DFT results

diamond cubic tin, -1% biaxial strain in the (110) plane by PET-OMat-S (machine-learned potential) => wavenumber of the lowest-lying optical phonon at the Brillouin zone centre (negative if imaginary) 180.4 cm⁻¹
K2MgMnF6 (potassium magnesium manganese fluoride) (Fm-3m) by r2SCAN+U => Mg–F nearest-neighbor distance 1.98 Å, Mn–F nearest-neighbor distance 2.10 Å, K–F nearest-neighbor distance 2.89 Å
CdCu2GeS2Te2 (C2), n-type carriers by HSE06 with spin–orbit coupling => S at carrier concentration 1e+18 cm⁻³ and T = 300 K -240 μV/K, S at carrier concentration 1e+19 cm⁻³ and T = 300 K -91 μV/K, S at carrier concentration 1e+20 cm⁻³ and T = 300 K -62 μV/K
AsLaNi2P (P4/nmm) by r2SCAN meta-GGA => single-crystal elastic constant C11 205 GPa, single-crystal elastic constant C12 87.9 GPa, single-crystal elastic constant C13 99.8 GPa, single-crystal elastic constant C33 213 GPa, single-crystal elastic constant C44 90.1 GPa, single-crystal elastic constant C66 55.4 GPa
paramelaconite (Cu4O3) by r2SCAN meta-GGA => hole effective mass in the ab plane 2.0 m_e, hole effective mass along the c axis 1.6 m_e
GaZrS (gallium zirconium sulfide) (P4/nmm) by r2SCAN meta-GGA => Ga 4s projected DOS at the Fermi level (states/eV per Ga atom) 0.029, Ga 4p projected DOS at the Fermi level (states/eV per Ga atom) 0.41, Zr 4d projected DOS at the Fermi level (states/eV per Zr atom) 0.63, S 3p projected DOS at the Fermi level (states/eV per S atom) 0.080
GeMnO4 (I41md) by r2SCAN+U => largest local spin moment inside an integration sphere 2.58 μ_B, energy of the lowest competing magnetic order relative to the lowest altermagnetic order -2.6 meV per magnetic atom
wolframite-type nickel molybdate (0 0 1) surface, O-terminated, with O beneath by r2SCAN+U => local moment on the nickel atoms nearest the surface 1.62 μ_B
OSe2Y2 (Ibam) by r2SCAN meta-GGA => Y 4d electron count per atom (filled states) 1.4, DOS-weighted average of E − E_VBM over occupied Y 4d states -3.08 eV, O 2p electron count per atom (filled states) 4.9, DOS-weighted average of E − E_VBM over occupied O 2p states -3.93 eV, Se 4p electron count per atom (filled states) 4.7, DOS-weighted average of E − E_VBM over occupied Se 4p states -2.16 eV
TaNbRu3 (Cmcm) by GGA-PBEsol => wavenumber of the lowest-lying optical phonon at the Brillouin zone centre (negative if imaginary) 38.85 cm⁻¹
K4CaBr6 (R-3c) by r2SCAN+rVV10 => energy above the convex hull 8 meV/atom, atomization energy per atom 3.42 eV/atom, density ρ 3.06 g/cm^3
Sc-Ta-Ru compound ScTaRu2 (P4/mmm) by r2SCAN meta-GGA => Im ε_inter at ħω = 3 eV 20, Im ε_inter at ħω = 5 eV 16
Cs3FO4Te (I4/mcm) by SevenNet-0 (machine-learned potential) => C44 12.91 GPa, Poisson's ratio νH in the Hill approximation 0.269, polycrystalline P-wave velocity 2.658 km/s, vt (polycrystal) 1.493 km/s, Debye temperature from elastic constants 168.4 K
Rb3Ag2MgBr9 (rubidium silver magnesium bromide) (P-3m1) by r2SCAN+rVV10 => ħω_p 1.34 eV, root-mean-square Fermi velocity 3.32 ×10⁵ m/s, resistivity–mean free path product (ρλ) 93.4 ×10⁻¹⁶ Ω m², minimum unscreened plasma frequency 1.03 eV, ħω_p (max) 1.47 eV, best-axis ρλ 78.8 ×10⁻¹⁶ Ω m²
Ta-Rh-Al compound TaRh2Al (P4/mmm), on the lattice of WRh2Al by HSE06 hybrid DFT => wavenumber of the lowest-lying optical phonon at the Brillouin zone centre (negative if imaginary) 138.4 cm⁻¹
CdSnGeZnO4 (Pm) by HSE06 hybrid DFT => mean bond length at the Sn site for 3-fold coordination 2.037 Å, mean bond length at the Ge site for 3-fold coordination 1.945 Å